Q: What does DFT-r2SCAN give for Co2HfZn (Fm-3m)?
A: The unit cell volume (16 atoms) is 217.0 Å³.

Task: estimate the OFR2 result for Cd2CuGaTe4 (I-4).
Answer: unit cell volume 483.6 Å³ and number of formula units Z 2

Q: What does MS-PBEl give for In2O (P63mc)?
A: The unit cell volume (6 atoms) is 119.6 Å³.

Q: What does PET-MAD-S 1.6 (machine-learned potential) give for Ge7Si3 (Imm2)?
A: The unit cell volume is 439.5 Å³, the number of formula units Z is 2 and the volume per atom is 21.97 Å³.

Task: estimate the DFT-r2SCAN result for matlockite-type lead bromofluoride.
Answer: unit cell volume (6 atoms) 135.2 Å³

Task: estimate the DFT-PBE result for IrPt8B (P-31m).
Answer: unit cell volume (Z = 1) 148.9 Å³

Q: What does r2SCAN+rVV10 give for RePdP2 (P2/m)?
A: The unit cell volume (20 atoms) is 293.8 Å³ and the volume per atom is 14.69 Å³.

Q: What does PET-OMat-S (machine-learned potential) give for rutile iridium dioxide?
A: The unit cell volume is 65.82 Å³ and the number of atoms in the cell is 6.

Q: What does DFT-PBEsol give for chalcopyrite ZnSiP2 (I-42d)?
A: The unit cell volume is 299.7 Å³ and the number of formula units Z is 4.

Task: estimate the DFT-r2SCAN result for N2NbY (P6_3/mmc).
Answer: unit cell volume (8 atoms) 97.36 Å³

Task: estimate the DFT-r2SCAN result for FTeY (P6_3/mmc).
Answer: unit cell volume (12 atoms) 294.6 Å³

Q: What does r2SCAN+U give for Ba2FeO4 (P21/c)?
A: The unit cell volume (Z = 4) is 476.0 Å³.

Task: estimate the MACE-MPA-0 (machine-learned potential) result for CoCu2Ni2 (R3m).
Answer: unit cell volume (hexagonal axes, Z = 3) 169.4 Å³

Task: estimate the PET-OMat-S+D3(BJ) (machine-learned potential) result for Co2Sb2TiZr (P-4m2).
Answer: unit cell volume 104.1 Å³, number of formula units Z 1 and volume per atom 17.36 Å³

Q: What does DFT-r2SCAN give for aluminium sulphide (Cc)?
A: The unit cell volume (Z = 4) is 434.2 Å³ and the volume per atom is 21.71 Å³.

Q: What does r2SCAN+rVV10 give for Ga5Y3 (Pnma)?
A: The unit cell volume (32 atoms) is 666.6 Å³ and the volume per atom is 20.83 Å³.

Q: What does r2SCAN+D3(BJ) give for Hf2S3Se (Cm)?
A: The unit cell volume is 353.0 Å³, the number of formula units Z is 2 and the volume per atom is 29.42 Å³.

Task: estimate the SevenNet-0+D3(BJ) (machine-learned potential) result for SbInSe2Te (R3m).
Answer: unit cell volume (hexagonal axes, 15 atoms) 409.6 Å³ and volume per atom 27.31 Å³

Q: What does DFT-PBEsol give for CCr3N2 (P-3m1)?
A: The unit cell volume is 99.79 Å³ and the number of formula units Z is 2.

Task: estimate the DFT-r2SCAN result for SrN2 (Pa-3).
Answer: unit cell volume (Z = 4) 205.7 Å³

Task: estimate the r2SCAN+rVV10 result for In5Mg3 (I4/mmm).
Answer: unit cell volume (16 atoms) 370.6 Å³

Q: What does DFT-PBEsol give for AgHgMgSn (F-43m)?
A: The unit cell volume (16 atoms) is 337.7 Å³.

Q: What does DFT-PBE give for Co15Ga2Sm2 (R-3m)?
A: The unit cell volume (hexagonal axes, Z = 3) is 750.1 Å³.

Task: estimate the SG4 result for HfPd5Zn (P4/mmm).
Answer: unit cell volume (Z = 1) 110.1 Å³